First-principles data

DFT-PBEsol gives PdY (space group Cmcm) (in the YNi lattice) a frequency of the lowest Γ-point optical mode (negative values denote imaginary frequencies) of 97.42 1/cm.

PET-OMat-S (machine-learned potential) gives N3TaTi2 (space group R32) a frequency of the lowest Γ-point optical mode (negative values denote imaginary frequencies) of 228.4 1/cm.

rev-vdW-DF2 predicts that 1T-hafnium disulfide (ε_[1-100] = +3.6%, uniaxial) has a frequency of the lowest Γ-point optical mode (negative values denote imaginary frequencies) of 136.1 1/cm, an orientation-averaged phonon thermal conductivity at 300 K of 10.49 W m-1 K-1, a basal-plane (⊥ c) lattice thermal conductivity at T = 300 K of 14.23 W m-1 K-1, a c-axis phonon thermal conductivity κph at T = 300 K of 3.021 W m-1 K-1 and a κl,avg (300 K, no isotope scattering) of 10.55 W m-1 K-1.

DFT-PBEsol gives BaBiBrO2 (space group I4mm) a frequency of the lowest Γ-point optical mode (negative values denote imaginary frequencies) of 63.27 1/cm, an orientationally averaged electronic relative permittivity εr,∞ of 5.220, a long-wavelength refractive index n∞ averaged over polarisation directions of 2.285 and a ne − no of -0.238.